1. Ga₅O₁₄Sm₃Ti (space group P3): r2SCAN mass per unit volume 6.25 g/cm^3, energy relative to the most stable decomposition products 36 meV per atom